Calculated properties

r2SCAN meta-GGA gives Ti₂MnGe₂ (space group P4/mbm) a plasma frequency of 3.10 eV, a rms Fermi velocity of 3.41 ×10⁵ m/s, a resistivity times mean free path of 18.1 ×10⁻¹⁶ Ω m², a lowest plasma frequency of 3.10 eV, a highest plasma frequency of 3.11 eV and a resistivity times mean free path along best axis of 17.3 ×10⁻¹⁶ Ω m². r2SCAN meta-GGA gives CaYCu₄Si₄ (space group P4/mmm) a plasma frequency of 5.01 eV, a rms Fermi velocity of 7.96 ×10⁵ m/s, a resistivity times mean free path of 16.1 ×10⁻¹⁶ Ω m², a lowest plasma frequency of 4.78 eV, a highest plasma frequency of 5.12 eV and a resistivity times mean free path along best axis of 15.7 ×10⁻¹⁶ Ω m². r2SCAN meta-GGA gives Sc4ZrRh (space group C2/m) a plasma frequency of 2.81 eV, a rms Fermi velocity of 2.80 ×10⁵ m/s, a resistivity times mean free path of 18.6 ×10⁻¹⁶ Ω m², a lowest plasma frequency of 2.22 eV, a highest plasma frequency of 3.51 eV and a resistivity times mean free path along best axis of 12.5 ×10⁻¹⁶ Ω m². r2SCAN meta-GGA gives BaIr3Si7 (space group R-3c) a plasma frequency of 1.82 eV, a rms Fermi velocity of 2.58 ×10⁵ m/s, a resistivity times mean free path of 44.1 ×10⁻¹⁶ Ω m², a lowest plasma frequency of 1.58 eV, a highest plasma frequency of 2.24 eV and a resistivity times mean free path along best axis of 35.1 ×10⁻¹⁶ Ω m². r2SCAN meta-GGA gives Mg₂ZrCo₉ (space group R3̄m) a plasma frequency of 3.84 eV, a rms Fermi velocity of 2.80 ×10⁵ m/s, a resistivity times mean free path of 11.9 ×10⁻¹⁶ Ω m², a lowest plasma frequency of 3.72 eV, a highest plasma frequency of 3.91 eV and a resistivity times mean free path along best axis of 11.3 ×10⁻¹⁶ Ω m². r2SCAN meta-GGA predicts that MgCu₂Al₅ (space group Immm) has a plasma frequency of 6.56 eV, a rms Fermi velocity of 10.1 ×10⁵ m/s, a resistivity times mean free path of 12.3 ×10⁻¹⁶ Ω m², a lowest plasma frequency of 5.80 eV, a highest plasma frequency of 7.33 eV and a resistivity times mean free path along best axis of 9.95 ×10⁻¹⁶ Ω m². r2SCAN meta-GGA gives VSb2 (space group C2/m) a plasma frequency of 1.03 eV, a rms Fermi velocity of 2.13 ×10⁵ m/s, a resistivity times mean free path of 106 ×10⁻¹⁶ Ω m², a lowest plasma frequency of 0.61 eV, a highest plasma frequency of 1.26 eV and a resistivity times mean free path along best axis of 73.7 ×10⁻¹⁶ Ω m². r2SCAN meta-GGA gives TaCu₂Au₃ (space group P4/mmm) a plasma frequency of 6.47 eV, a rms Fermi velocity of 7.09 ×10⁵ m/s, a resistivity times mean free path of 8.87 ×10⁻¹⁶ Ω m², a lowest plasma frequency of 5.33 eV, a highest plasma frequency of 6.97 eV and a resistivity times mean free path along best axis of 7.68 ×10⁻¹⁶ Ω m². r2SCAN meta-GGA gives Ta₄Nb₂Ge₃C₃ (space group C2/c) a plasma frequency of 4.45 eV, a rms Fermi velocity of 5.93 ×10⁵ m/s, a resistivity times mean free path of 15.7 ×10⁻¹⁶ Ω m², a lowest plasma frequency of 4.36 eV, a highest plasma frequency of 4.61 eV and a resistivity times mean free path along best axis of 14.7 ×10⁻¹⁶ Ω m². r2SCAN+rVV10 predicts that BiPt₂Se₃ (space group P3̄m1) has a plasma frequency of 4.52 eV, a rms Fermi velocity of 6.91 ×10⁵ m/s, a resistivity times mean free path of 17.4 ×10⁻¹⁶ Ω m², a lowest plasma frequency of 4.33 eV, a highest plasma frequency of 4.61 eV and a resistivity times mean free path along best axis of 17.0 ×10⁻¹⁶ Ω m². r2SCAN meta-GGA gives La₆Co₃Te (space group P2₁/m) a plasma frequency of 1.73 eV, a rms Fermi velocity of 2.18 ×10⁵ m/s, a resistivity times mean free path of 38.8 ×10⁻¹⁶ Ω m², a lowest plasma frequency of 1.27 eV, a highest plasma frequency of 2.26 eV and a resistivity times mean free path along best axis of 25.6 ×10⁻¹⁶ Ω m². r2SCAN meta-GGA predicts that Li4AuTl3 (space group P4/mmm) has a plasma frequency of 7.51 eV, a rms Fermi velocity of 11.5 ×10⁵ m/s, a resistivity times mean free path of 10.6 ×10⁻¹⁶ Ω m², a lowest plasma frequency of 7.10 eV, a highest plasma frequency of 7.71 eV and a resistivity times mean free path along best axis of 9.97 ×10⁻¹⁶ Ω m². r2SCAN meta-GGA predicts that SmRh₂B₂C (space group I4/mmm) has a plasma frequency of 4.61 eV, a rms Fermi velocity of 5.48 ×10⁵ m/s, a resistivity times mean free path of 14.0 ×10⁻¹⁶ Ω m², a lowest plasma frequency of 4.30 eV, a highest plasma frequency of 4.76 eV and a resistivity times mean free path along best axis of 13.3 ×10⁻¹⁶ Ω m². r2SCAN meta-GGA predicts that SrRuIn₄ (space group Pmma) has a plasma frequency of 3.42 eV, a rms Fermi velocity of 4.23 ×10⁵ m/s, a resistivity times mean free path of 19.5 ×10⁻¹⁶ Ω m², a lowest plasma frequency of 2.54 eV, a highest plasma frequency of 4.19 eV and a resistivity times mean free path along best axis of 14.1 ×10⁻¹⁶ Ω m². r2SCAN meta-GGA predicts that La₂Au₂Ga (space group P4/mbm) has a plasma frequency of 3.83 eV, a rms Fermi velocity of 4.64 ×10⁵ m/s, a resistivity times mean free path of 16.4 ×10⁻¹⁶ Ω m², a lowest plasma frequency of 3.41 eV, a highest plasma frequency of 4.54 eV and a resistivity times mean free path along best axis of 12.3 ×10⁻¹⁶ Ω m². r2SCAN meta-GGA predicts that Au₇Sn (space group C2/m) has a plasma frequency of 6.94 eV, a rms Fermi velocity of 10.8 ×10⁵ m/s, a resistivity times mean free path of 11.3 ×10⁻¹⁶ Ω m², a lowest plasma frequency of 6.64 eV, a highest plasma frequency of 7.19 eV and a resistivity times mean free path along best axis of 10.7 ×10⁻¹⁶ Ω m². r2SCAN meta-GGA gives CaRu₂As₂ (space group I4/mmm) a plasma frequency of 3.84 eV, a rms Fermi velocity of 6.17 ×10⁵ m/s, a resistivity times mean free path of 20.9 ×10⁻¹⁶ Ω m², a lowest plasma frequency of 3.43 eV, a highest plasma frequency of 4.54 eV and a resistivity times mean free path along best axis of 15.5 ×10⁻¹⁶ Ω m². r2SCAN meta-GGA predicts that Pd₇SnSb₂Te₂ (space group I4/mmm) has a plasma frequency of 4.43 eV, a rms Fermi velocity of 6.39 ×10⁵ m/s, a resistivity times mean free path of 18.9 ×10⁻¹⁶ Ω m², a lowest plasma frequency of 1.65 eV, a highest plasma frequency of 5.30 eV and a resistivity times mean free path along best axis of 13.7 ×10⁻¹⁶ Ω m². r2SCAN meta-GGA gives Mg₁₆IrAl₁₂ (space group Cm) a plasma frequency of 3.34 eV, a rms Fermi velocity of 4.90 ×10⁵ m/s, a resistivity times mean free path of 23.2 ×10⁻¹⁶ Ω m², a lowest plasma frequency of 3.20 eV, a highest plasma frequency of 3.45 eV and a resistivity times mean free path along best axis of 21.6 ×10⁻¹⁶ Ω m². r2SCAN meta-GGA predicts that IrAuIn₄ (space group P4/mmm) has a plasma frequency of 6.68 eV, a rms Fermi velocity of 9.55 ×10⁵ m/s, a resistivity times mean free path of 10.9 ×10⁻¹⁶ Ω m², a lowest plasma frequency of 6.42 eV, a highest plasma frequency of 6.81 eV and a resistivity times mean free path along best axis of 10.5 ×10⁻¹⁶ Ω m². r2SCAN meta-GGA predicts that SrCo2Si (space group R-3m) has a plasma frequency of 4.04 eV, a rms Fermi velocity of 7.06 ×10⁵ m/s, a resistivity times mean free path of 24.5 ×10⁻¹⁶ Ω m², a lowest plasma frequency of 0.13 eV, a highest plasma frequency of 4.95 eV and a resistivity times mean free path along best axis of 16.3 ×10⁻¹⁶ Ω m². r2SCAN meta-GGA gives Sr8Rh2Pd (space group P-1) a plasma frequency of 2.09 eV, a rms Fermi velocity of 3.52 ×10⁵ m/s, a resistivity times mean free path of 41.9 ×10⁻¹⁶ Ω m², a lowest plasma frequency of 1.90 eV, a highest plasma frequency of 2.39 eV and a resistivity times mean free path along best axis of 32.9 ×10⁻¹⁶ Ω m². r2SCAN meta-GGA predicts that SrAg₉Bi₂ (space group R3̄m) has a plasma frequency of 4.11 eV, a rms Fermi velocity of 5.73 ×10⁵ m/s, a resistivity times mean free path of 17.9 ×10⁻¹⁶ Ω m², a lowest plasma frequency of 3.63 eV, a highest plasma frequency of 4.32 eV and a resistivity times mean free path along best axis of 16.4 ×10⁻¹⁶ Ω m². r2SCAN meta-GGA predicts that HfTaCr (space group Imma) has a plasma frequency of 3.33 eV, a rms Fermi velocity of 2.64 ×10⁵ m/s, a resistivity times mean free path of 12.9 ×10⁻¹⁶ Ω m², a lowest plasma frequency of 3.08 eV, a highest plasma frequency of 3.69 eV and a resistivity times mean free path along best axis of 11.2 ×10⁻¹⁶ Ω m². r2SCAN meta-GGA gives Y₅Ni₂As (space group I4/mcm) a plasma frequency of 1.95 eV, a rms Fermi velocity of 2.07 ×10⁵ m/s, a resistivity times mean free path of 29.4 ×10⁻¹⁶ Ω m², a lowest plasma frequency of 1.78 eV, a highest plasma frequency of 2.03 eV and a resistivity times mean free path along best axis of 27.1 ×10⁻¹⁶ Ω m². r2SCAN meta-GGA gives Sc₅NpN₆ (space group C2/m) a plasma frequency of 2.85 eV, a rms Fermi velocity of 4.60 ×10⁵ m/s, a resistivity times mean free path of 28.6 ×10⁻¹⁶ Ω m², a lowest plasma frequency of 2.48 eV, a highest plasma frequency of 3.08 eV and a resistivity times mean free path along best axis of 24.6 ×10⁻¹⁶ Ω m². r2SCAN meta-GGA predicts that La₂RhAu₃Sn₄ (space group P4̄m2) has a plasma frequency of 4.19 eV, a rms Fermi velocity of 5.75 ×10⁵ m/s, a resistivity times mean free path of 17.0 ×10⁻¹⁶ Ω m², a lowest plasma frequency of 3.46 eV, a highest plasma frequency of 4.51 eV and a resistivity times mean free path along best axis of 14.9 ×10⁻¹⁶ Ω m². r2SCAN meta-GGA gives Cu₂SBr₂ (space group C2/m) a plasma frequency of 1.47 eV, a rms Fermi velocity of 1.91 ×10⁵ m/s, a resistivity times mean free path of 46.0 ×10⁻¹⁶ Ω m², a lowest plasma frequency of 1.11 eV, a highest plasma frequency of 1.81 eV and a resistivity times mean free path along best axis of 25.4 ×10⁻¹⁶ Ω m². r2SCAN meta-GGA gives ThCd2Sn (space group P4/mmm) a plasma frequency of 5.10 eV, a rms Fermi velocity of 7.18 ×10⁵ m/s, a resistivity times mean free path of 14.3 ×10⁻¹⁶ Ω m², a lowest plasma frequency of 4.88 eV, a highest plasma frequency of 5.21 eV and a resistivity times mean free path along best axis of 13.4 ×10⁻¹⁶ Ω m². r2SCAN meta-GGA predicts that NbVCo (space group Amm2) has a plasma frequency of 1.63 eV, a rms Fermi velocity of 1.27 ×10⁵ m/s, a resistivity times mean free path of 25.3 ×10⁻¹⁶ Ω m², a lowest plasma frequency of 1.59 eV, a highest plasma frequency of 1.66 eV and a resistivity times mean free path along best axis of 24.8 ×10⁻¹⁶ Ω m². r2SCAN meta-GGA gives BaCa₂Pt (space group Cmcm) a plasma frequency of 2.28 eV, a rms Fermi velocity of 3.70 ×10⁵ m/s, a resistivity times mean free path of 37.4 ×10⁻¹⁶ Ω m², a lowest plasma frequency of 2.04 eV, a highest plasma frequency of 2.50 eV and a resistivity times mean free path along best axis of 30.5 ×10⁻¹⁶ Ω m². r2SCAN meta-GGA gives Ti₃NS₃ (space group P2₁/m) a plasma frequency of 2.27 eV, a rms Fermi velocity of 2.59 ×10⁵ m/s, a resistivity times mean free path of 26.5 ×10⁻¹⁶ Ω m², a lowest plasma frequency of 0.76 eV, a highest plasma frequency of 3.52 eV and a resistivity times mean free path along best axis of 12.4 ×10⁻¹⁶ Ω m².